Formula & Symmetry & Method & Conventional cell volume [Å³] & Number of formula units Z \\
\hline
Mo2NbTa3 & P4/mmm, no. 123 & PBEsol & 100.5 & 1 \\